DFT results

EuBa2B6O12 (R-3); r2SCAN shifted to the HSE06 gap; calculated onset above band gap: 0.90 eV; onset of direct absorption at 10 per μm: 8.95 eV; direct absorption at 589 nm: 0.00 per μm; efficiency of an ideal solar cell 0.5 μm thick by direct absorption: 6.4 %
Al5Ag2 (R-3m); DFT-r2SCAN; reflectance (450 nm): 82 %; reflectance (550 nm): 78 %; reflectance (633 nm): 81 %; reflectance (650 nm): 81 %
Cu2Co2Ca3As4 (P-3m1); DFT-r2SCAN; electrons per atom (filled shells, Co 3d): 7.8; band centre from the Fermi level (filled shells, Co 3d): -2.28 eV; electrons per atom (filled shells, Cu 3d): 9.8; band centre from the Fermi level (filled shells, Cu 3d): -3.20 eV; electrons per atom (filled shells, As 4s): 1.7; band centre from the Fermi level (filled shells, As 4s): -11.28 eV
ordered BaS0.5Se0.5 (R-3m), uniaxial strain ∥ [0001]: -0.8%; DFT-HSE06; volume: 34.5 Å³ per atom
Cu2SrTe2 (P-3m1); DFT-HSE06; calculated band gap: 1.75 eV
Tl3LiBr4 (Pmn2_1); r2SCAN+rVV10; nearest neighbours (Li–Br): 2.51 Å; nearest neighbours (Tl–Br): 3.00 Å
MnTbO4 (I4_1/amd); r2SCAN+U; net moment without 4f moments: 0.00 μB per formula unit
Co2ZrAs2 (I4/mmm); DFT-PBEsol; lowest optical phonon at the zone centre (negative if imaginary): 122.0 cm⁻¹
SrAg5 (P6/mmm); DFT-r2SCAN; lowest optical phonon at the zone centre (negative if imaginary): 48.79 cm⁻¹
C6H24Ba2N2NiO24 (P-1); r2SCAN+U+rVV10; nearest neighbours (O–H): 0.97 Å; nearest neighbours (C–H): 1.09 Å; nearest neighbours (O–N): 1.24 Å; nearest neighbours (C–O): 1.25 Å; nearest neighbours (Ni–O): 2.01 Å; nearest neighbours (Ba–O): 2.74 Å
Sn2ZrS3Se3 (P3m1), uniaxial strain ∥ [11-20]: -0.75%; r2SCAN+D3(BJ); lowest optical phonon at the zone centre (negative if imaginary): 20.36 cm⁻¹
Sr2GaNbO6 (I4/m), holes; HSE06 with spin–orbit coupling; Seebeck coefficient at 600 K (doping 1e+18 per cm³): 796 μV/K; Seebeck coefficient at 600 K (doping 1e+19 per cm³): 597 μV/K; Seebeck coefficient at 600 K (doping 1e+20 per cm³): 400 μV/K; Seebeck coefficient at 600 K (doping 1e+21 per cm³): 206 μV/K